Q: What does r2SCAN+rVV10 give for chalcopyrite MgSnAs<sub>2</sub>?
A: The unit cell volume is 437.6 Å³ and the number of atoms in the cell is 16.

Q: What does PET-OMat-S (machine-learned potential) give for Zr<sub>2</sub>ZnN in C2/m?
A: The volume of the conventional unit cell is 130.2 Å³ and the number of atoms in the cell is 8.